r²SCAN+rVV10 gives C2/m NbAs2(001) on P4/mmm MnPt(101) a work of separation of 2.91 J/m2, a shortest nearest-neighbor distance across the interface of 2.54 Å and a contact potential difference Φ(film) − Φ(substrate) of -1.00 eV. r²SCAN+rVV10 gives a stack of two ThSe₃ monolayers (remark: this method failed a lab check: work of separation) a work of separation of 0.278 J/m2. r²SCAN+rVV10 predicts that Fm-3m Al(110) on P63/m Nb3S4(10-10) has a work of separation of 1.54 J/m2, a shortest nearest-neighbor distance across the interface of 2.35 Å and a contact potential difference Φ(film) − Φ(substrate) of 0.43 eV. r²SCAN+rVV10 gives a thallium (0001) coating on SrVO₃ (110) a work of separation of 0.57 J/m2, a work of adhesion (capped at twice the metal surface energy) of 0.57 J/m2, an equilibrium wetting angle θ_eq of 77 deg and a vertical distance across the interface of 2.17 Å. r²SCAN+rVV10 predicts that Fm-3m Pt(111) on Cmcm BaPdS2(110) (remark: this method failed a lab check: work of separation) has a work of separation of 1.32 J/m2. r²SCAN+rVV10 gives cubic barium selenide (100)/orthorhombic GeAsSe (001) a work of separation of 0.341 J/m2, a shortest nearest-neighbor distance across the interface of 3.40 Å and an interfacial dipole shift of -0.387 eV. r²SCAN+rVV10 predicts that cubic strontium sulfide (100)/cubic indium phosphide (110), coincidence cell 2 has a work of separation of 0.371 J/m2, a shortest nearest-neighbor distance across the interface of 2.72 Å and an interfacial dipole shift of -0.941 eV. r²SCAN+rVV10 gives orthorhombic platinum silicide (011)/tetragonal K₂HgO₂ (110) (remark: this method failed a lab check: work of separation) a work of separation of 2.16 J/m2.